Computed values

r2SCAN+U predicts that orthorhombic Cr₂ZrTaO₈ in Cmmm has a modulus of the zirconium nuclear quadrupole coupling e²Qq/h of 32.3 MHz, a highest Zr NQR frequency of 9.68 MHz, a main component Vzz of the EFG tensor at Ta of -7.66 ×10²¹ V/m², an EFG asymmetry parameter η at the Ta site of 0.30, a modulus of the tantalum nuclear quadrupole coupling e²Qq/h of 587 MHz and a highest Ta NQR frequency of 125 MHz.